Computed values

1. HfTiNS [P6₃mc]: DFT-r2SCAN unit cell volume 106.7 Å³, number of atoms in the cell 8
2. Au₃In [Pmmn]: PET-OMat-S (machine-learned potential) unit cell volume (Z = 2) 150.8 Å³, volume per atom 18.86 Å³